DFT results

We ran r²SCAN on MgPd3Ti2 [#123] and found that its nearest neighbours (Ti–Pd) is 2.74 Å and its nearest neighbours (Mg–Pd) is 2.77 Å.

We ran Boltzmann equation in r2SCAN+rVV10 on AgCu2PS4 [#31] and found that its ratio of the best direction's lattice thermal conductivity to the worst's at 300 K by the Boltzmann equation in r2SCAN is 1.03, its lattice thermal conductivity in its worst direction at 300 K by the Boltzmann equation in r2SCAN is 1.27 W/(m K), its mean width of the phonons, as a share of their frequency, in r2SCAN with dispersion forces at 300 K is 4.4 % and its mean lattice thermal conductivity at 300 K by the Boltzmann equation in r2SCAN is 1.29 W/(m K).

We ran r²SCAN on YPdAs [P63/mmc] and found that its formation energy is -1.29 eV/atom.

When CdO6PtSr3 [#167] is calculated with r²SCAN, the electron mass (in the ab plane) is 0.60 m_e and the electron mass (along c) is 0.49 m_e.